Within SevenNet-0 (machine-learned potential), Sc3C2F (P-3m1) is found to have a unit cell volume (6 atoms) of 78.45 Å³ and a volume per atom of 13.08 Å³. Within HSE06, Al2Ti6O (Fm-3m) is found to have a unit cell volume of 533.9 Å³ and a number of formula units Z of 4.